First-principles data

monoclinic C28H16N2 in C2/c, under 3 GPa / HSE06+D3 / longest C–neighbour distance in the first coordination sphere: 1.422 Å / volumetric strain: -15.12 %
triclinic C14H4S12 in P-1, uniaxial strain ∥ [010]: +1% / HSE06+D3 / longest C–neighbour distance in the first coordination sphere: 1.348 Å / average lateral strain: -0.250 %